Calculated properties

WMoSe4 [P-6m2] | r2SCAN+rVV10 | volume of the unit cell: 124.3 Å³ | number of atoms in the cell: 6 | volume per atom: 20.72 Å³
AcPaO₄ [Cmc2₁] | r2SCAN+rVV10 | volume of the unit cell (Z = 4): 403.7 Å³